First-principles data

[r2SCAN meta-GGA] ZnAgBa4 (P4/mmm): lattice constant a = 4.143 Å, lattice constant c = 15.31 Å
[r2SCAN meta-GGA] AlPd2Ca (Pmmn): quadrupole coupling size (Pd) = 128 MHz, highest NQR line (Pd) = 36.2 MHz, field gradient Vzz (Al) = 2.63 ×10²¹ V/m², field gradient's asymmetry (Al) = 0.29, quadrupole coupling size (Al) = 9.33 MHz, highest NQR line (Al) = 2.75 MHz
[r2SCAN meta-GGA] WV14Ta (Cmmm): field gradient Vzz (Ta) = 6.70 ×10²¹ V/m², field gradient's asymmetry (Ta) = 0.01, quadrupole coupling size (Ta) = 513 MHz, highest NQR line (Ta) = 110 MHz, field gradient Vzz (W) = 5.05 ×10²¹ V/m², field gradient's asymmetry (W) = 0.32
[r2SCAN+rVV10] (H3O)Al(H5O2)F5·2H2O (Pc): elastic constant (C44) = 13.5 GPa, elastic constant (C55) = 10.7 GPa, elastic constant (C66) = 16.7 GPa, elastic constant (C15) = 9.9 GPa, elastic constant (C25) = -3.1 GPa, elastic constant (C35) = -13.2 GPa
[HSE06 hybrid DFT] La3Al5O12 (Ia-3d): computed band gap = 5.20 eV
[DFT (PBEsol)] zirconium germanate (C2/m): formation energy = -2.57 eV per atom
[DFT (PBEsol)] black orthorhombic cesium lead iodide: elastic Debye temperature = 101.3 K
[DFT (PBEsol)] GaAuS2 (P42/m): lowest optical phonon at the zone centre (negative if imaginary) = 49.08 cm⁻¹, mean electronic relative permittivity = 4.662, long-wavelength refractive index (mean over directions) = 2.159, birefringence (extraordinary less ordinary index) = 0.116
[rVV10] CN6O (Pnma) (remark: without LO-TO splitting): highest zone-center phonon = 2179 cm⁻¹
[r2SCAN+SOC] rubidium vanadium(III) diphosphate (P21/c): orbital moments (spins along b, V) = -0.031 μB
[r2SCAN meta-GGA] PtCuAgF6 (P42nm): electron mass (in the ab plane) = 1.1 m_e, electron mass (along c) = 24 m_e
[r2SCAN meta-GGA] Ru(Se2O5)(SeO4) (Cc): magnetic moment = 0.00 μB per atom
[r2SCAN+rVV10] C16H13Cl2FN2OS (P-1): electrons per atom (filled shells, C 2p) = 2.7, band centre from the valence band top (filled shells, C 2p) = -5.28 eV, electrons per atom (filled shells, H 1s) = 0.7, band centre from the valence band top (filled shells, H 1s) = -5.56 eV, electrons per atom (filled shells, O 2p) = 4.6, band centre from the valence band top (filled shells, O 2p) = -3.19 eV
[r2SCAN+rVV10 with HSE06 band edges] cubic Li2Se(110) on top of orthorhombic CaSnO3(010): valence offset (film less substrate) = 2.38 eV, conduction offset (film less substrate) = 1.84 eV
[r2SCAN meta-GGA] AgTmGe (P-62m): volume = 19.9 Å³ per atom
[r2SCAN meta-GGA] Ir7Sc4Si6 (Im-3m): plasma energy = 2.7 eV, root mean square Fermi speed = 0.34 ×10⁶ m/s, coupling weighted logarithmic mean phonon energy = 20 meV, coupling weighted root mean square phonon energy = 26 meV, lambda times mean square phonon energy = 190 meV², phonon energy below which half of lambda lies = 19 meV